Computed values

We ran SCAN on orthorhombic potassium cyanide in Pmmn and found that its conventional cell volume (Z = 2) is 132.9 Å³ and its volume per atom is 22.15 Å³.
We ran DFT-PBE on rhombohedral As2 Hg1 K4 in R-3m and found that its conventional cell volume (hexagonal axes, Z = 3) is 826.0 Å³.
We ran DFT (r2SCAN) on tetragonal Au3 Bi1 Ca1 F2 in P4mm and found that its conventional cell volume is 145.3 Å³ and its number of atoms in the cell is 7.
When HfO2 in Pca21 is calculated with DFT (LDA), the conventional cell volume (Z = 4) is 127.9 Å³ and the volume per atom is 10.66 Å³.